First-principles data

intermetallic Mg<sub>3</sub>PdIn in C2/m by r²SCAN → second-order elastic constant C<sub>11</sub> 89.1 GPa, second-order elastic constant C<sub>12</sub> 33.1 GPa, second-order elastic constant C<sub>13</sub> 44.0 GPa, second-order elastic constant C<sub>22</sub> 104 GPa, second-order elastic constant C<sub>23</sub> 41.6 GPa, second-order elastic constant C<sub>33</sub> 97.4 GPa
C14H11N3O2 in P-1 by r2SCAN+rVV10 → second-order elastic constant C<sub>24</sub> -3.7 GPa, second-order elastic constant C<sub>25</sub> -0.8 GPa, second-order elastic constant C<sub>26</sub> -0.5 GPa, second-order elastic constant C<sub>34</sub> 1.8 GPa, second-order elastic constant C<sub>35</sub> 0.5 GPa, second-order elastic constant C<sub>36</sub> 1.2 GPa
TaNiPt2 in Pmmn by r²SCAN → second-order elastic constant C<sub>44</sub> 94.9 GPa, second-order elastic constant C<sub>55</sub> 84.3 GPa, second-order elastic constant C<sub>66</sub> 69.3 GPa
intermetallic Pt<sub>2</sub>Bi in C2/m by r²SCAN → second-order elastic constant C<sub>11</sub> 166 GPa, second-order elastic constant C<sub>12</sub> 114 GPa, second-order elastic constant C<sub>13</sub> 71.7 GPa, second-order elastic constant C<sub>22</sub> 148 GPa, second-order elastic constant C<sub>23</sub> 55.4 GPa, second-order elastic constant C<sub>33</sub> 62.7 GPa
strontium cobalt oxide (SrCo<sub>3</sub>O<sub>6</sub>) in C2/m by r2SCAN+U → second-order elastic constant C<sub>46</sub> 15.6 GPa
intermetallic MnZn<sub>6</sub> in R-3m by r²SCAN → second-order elastic constant C<sub>11</sub> 163 GPa, second-order elastic constant C<sub>12</sub> 65.6 GPa, second-order elastic constant C<sub>13</sub> 35.5 GPa, second-order elastic constant C<sub>33</sub> 176 GPa, second-order elastic constant C<sub>44</sub> 29.3 GPa, second-order elastic constant C<sub>14</sub> -12.3 GPa
Bi<sub>6</sub>MgO<sub>8</sub>(SO<sub>4</sub>)<sub>2</sub> in C2 by r²SCAN → second-order elastic constant C<sub>44</sub> 27.5 GPa, second-order elastic constant C<sub>55</sub> 32.8 GPa, second-order elastic constant C<sub>66</sub> 22.7 GPa, second-order elastic constant C<sub>15</sub> 4.3 GPa, second-order elastic constant C<sub>25</sub> -1.8 GPa, second-order elastic constant C<sub>35</sub> 1.3 GPa
Eu2Rh5B4 in Fmmm by r²SCAN → second-order elastic constant C<sub>11</sub> 353 GPa, second-order elastic constant C<sub>12</sub> 93.8 GPa, second-order elastic constant C<sub>13</sub> 95.7 GPa, second-order elastic constant C<sub>22</sub> 263 GPa, second-order elastic constant C<sub>23</sub> 122 GPa, second-order elastic constant C<sub>33</sub> 356 GPa
MnCrSbF<sub>6</sub> in C2/c by r2SCAN+U → second-order elastic constant C<sub>46</sub> 2.5 GPa
intermetallic Ti<sub>3</sub>AuAl<sub>2</sub> in Cmmm by r²SCAN → second-order elastic constant C<sub>11</sub> 174 GPa, second-order elastic constant C<sub>12</sub> 115 GPa, second-order elastic constant C<sub>13</sub> 95.6 GPa, second-order elastic constant C<sub>22</sub> 172 GPa, second-order elastic constant C<sub>23</sub> 95.1 GPa, second-order elastic constant C<sub>33</sub> 195 GPa
intermetallic Sr<sub>2</sub>PtCu<sub>3</sub> in Pmm2 by r²SCAN → second-order elastic constant C<sub>11</sub> 74.4 GPa, second-order elastic constant C<sub>12</sub> 37.8 GPa, second-order elastic constant C<sub>13</sub> 38.1 GPa, second-order elastic constant C<sub>22</sub> 111 GPa, second-order elastic constant C<sub>23</sub> 57.7 GPa, second-order elastic constant C<sub>33</sub> 111 GPa
intermetallic VIr in Cmcm by r²SCAN → second-order elastic constant C<sub>11</sub> 442 GPa, second-order elastic constant C<sub>12</sub> 226 GPa, second-order elastic constant C<sub>13</sub> 239 GPa, second-order elastic constant C<sub>22</sub> 437 GPa, second-order elastic constant C<sub>23</sub> 207 GPa, second-order elastic constant C<sub>33</sub> 430 GPa
C<sub>9</sub>H<sub>10</sub>N<sub>4</sub>S<sub>2</sub> in P-1 by r2SCAN+rVV10 → second-order elastic constant C<sub>11</sub> 16.9 GPa, second-order elastic constant C<sub>12</sub> 7.0 GPa, second-order elastic constant C<sub>13</sub> 5.1 GPa, second-order elastic constant C<sub>22</sub> 21.2 GPa, second-order elastic constant C<sub>23</sub> 13.2 GPa, second-order elastic constant C<sub>33</sub> 18.4 GPa
BaPd3Pt2 in P6/mmm by r²SCAN → second-order elastic constant C<sub>11</sub> 155 GPa, second-order elastic constant C<sub>12</sub> 91.0 GPa, second-order elastic constant C<sub>13</sub> 107 GPa, second-order elastic constant C<sub>33</sub> 260 GPa, second-order elastic constant C<sub>44</sub> 62.2 GPa
nickel germanide (Ni<sub>19</sub>Ge<sub>12</sub>) in C2 by r²SCAN → second-order elastic constant C<sub>44</sub> 52.8 GPa, second-order elastic constant C<sub>55</sub> 56.4 GPa, second-order elastic constant C<sub>66</sub> 57.8 GPa, second-order elastic constant C<sub>15</sub> -9.1 GPa, second-order elastic constant C<sub>25</sub> -1.8 GPa, second-order elastic constant C<sub>35</sub> -9.3 GPa
Pr<sub>2</sub>Be<sub>2</sub>GeO<sub>7</sub> in P-42<sub>1</sub>m by r²SCAN → second-order elastic constant C<sub>11</sub> 274 GPa, second-order elastic constant C<sub>12</sub> 116 GPa, second-order elastic constant C<sub>13</sub> 96.5 GPa, second-order elastic constant C<sub>33</sub> 249 GPa, second-order elastic constant C<sub>44</sub> 78.1 GPa, second-order elastic constant C<sub>66</sub> 89.8 GPa